Simulation summary

At the r²SCAN level, monoclinic MgAg2ZnGa2 in #11 shows a quadrupole coupling size (Zn) of 10.8 MHz, a highest NQR line (Zn) of 2.94 MHz, a field gradient Vzz (Ga) of 5.25 ×10²¹ V/m², a field gradient's asymmetry (Ga) of 0.53, a quadrupole coupling size (Ga) of 21.7 MHz and a highest NQR line (Ga) of 11.4 MHz. At the GGA-PBEsol level, a Fe_Co center (site 1 of 2) in tetragonal Ti2IrRhCo2Al2 in #115 (1 in every 8 substituted) shows a substitution energy of 0.02 eV. At the r²SCAN level, hexagonal YNi3Sn2 in #189 shows a colour CIELAB (L*) of 74, a colour CIELAB (a*) of 0.00, a colour CIELAB (b*) of 5 and a colour CIELAB (C*) of 5. According to r²SCAN, MgScZrS4 in Imma has a plasma frequency of 2.76 eV, a rms Fermi velocity of 4.17 ×10⁵ m/s, a resistivity times mean free path of 27.8 ×10⁻¹⁶ Ω m², a lowest plasma frequency of 2.18 eV, a highest plasma frequency of 3.45 eV and a resistivity times mean free path along best axis of 18.9 ×10⁻¹⁶ Ω m². According to r²SCAN with HSE06 band edges, a Sc_La center in orthorhombic perovskite LaScO3 (growth conditions most conducive to defect formation) has a formation energy with Fermi level at valence band top (charge -1) of 6.61 eV. At the HSE level, a rhombohedral MgRhF6(01-12) slab in #148 (terminated by a half-occupied layer of F, with 2 F and MgRh beneath, from the bulk band edges) shows a surface electron affinity of 8.09 eV. At the r²SCAN with HSE06 band edges level, Mg on Li's site in Li6NBr3 in Ibca (site 16f at 0.18 0.14 0.69, in the growth that favours it most) shows a formation energy with Fermi level in mid gap of 0.83 eV. According to r²SCAN+rVV10, CsN3(112) on BaCeO3(001) has a work of separation of 0.804 J/m², a shortest distance across of 2.64 Å and an interface dipole of -1.23 eV. According to r²SCAN, cubic ScMg3Pd2 in #227 has an interband ε2 (0.5 eV) of 80, an interband ε2 (0.75 eV) of 35, an interband ε2 (1 eV) of 29, an interband ε2 (1.25 eV) of 28, an interband ε2 (1.5 eV) of 26 and an interband ε2 (2 eV) of 19. According to r²SCAN, tetragonal Ca2La2CuTi3O12 in #123 has a net magnetic moment of 0.00 μB/atom. According to r²SCAN, orthorhombic YPdSn in #62 has a plasma frequency of 3.80 eV, a rms Fermi velocity of 5.32 ×10⁵ m/s, a resistivity times mean free path of 19.1 ×10⁻¹⁶ Ω m², a lowest plasma frequency of 3.48 eV, a highest plasma frequency of 4.33 eV and a resistivity times mean free path along best axis of 14.4 ×10⁻¹⁶ Ω m². At the r²SCAN level, monoclinic Ti2Ta4C3As3 in #15 shows a calculated band gap with spin-orbit coupling of 0.00 eV. According to PET-OMat-S (machine-learned potential), tetragonal Cs2PdHgBr6 in #139 has a volume of 36.8 Å³/atom. At the r²SCAN level, YRh3Ge2 in Imma shows a states at the Fermi level per eV per atom of its element (Y 4d) of 0.26, a states at the Fermi level per eV per atom of its element (Rh 4d) of 0.11, a states at the Fermi level per eV per atom of its element (Ge 4s) of 0.010 and a states at the Fermi level per eV per atom of its element (Ge 4p) of 0.085. At the HSEsol level, monoclinic BaPbCdO2Br2 in #8 shows a lowest optical phonon at the zone centre (negative if imaginary) of 55.82 cm⁻¹. At the r²SCAN level, tetragonal RhIn3 in #136 (300 K) shows a frequency below which heat is carried in 100 nm grains (50%) of 49 cm-1 and a frequency below which heat is carried in 100 nm grains (90%) of 162 cm-1. According to MS1, monoclinic ScAgV2O7 in #5 has a hole mass (harmonic mean over directions) of 2.648 m_e. According to r²SCAN shifted to the HSE06 gap, trigonal Ca3Cr2H12 in #164 has a refractive index at long wavelengths of 1.98, an electronic permittivity of 3.92, a refractive index at 589 nm of 2.04, a birefringence at long wavelengths of 0.007, a birefringence at 589 nm of 0.008 and a Abbe number of 22. At the GGA-PBEsol level, monoclinic Co6Cu in #12 shows a net magnetic moment of 1.39 μB/atom. According to r²SCAN+U, cubic Bi25FeO40 in #195 has an effective density of valence states at 300 K of 3.3e+20 per cm³, a distance to the next valence band of its spin of 0.00 eV and a distance to the valence top of the other spin of 0.07 eV. At the r²SCAN level, fcc ScH3 shows a volume of 6.7 Å³/atom. According to r²SCAN, monoclinic BaRhSn in #14 has a mean Bader basin volume (Ba) of 29.0 Å³, a mean Bader basin volume (Rh) of 27.1 Å³ and a mean Bader basin volume (Sn) of 31.8 Å³. According to DD-RSH-CAM, a Li_Sr center in monoclinic Sr3B2S6 in #15 (4e site (0, 0.02, 0.25)) has a transition level above valence band (+1/-1) of 1.11 eV and a transition level below conduction band (+1/-1) of 3.12 eV. At the r²SCAN+U+rVV10 level, FeThCl6 in C2/c shows an effective density of valence states at 300 K of 2e+21 per cm³ and a distance to the next valence band of its spin of 0.78 eV.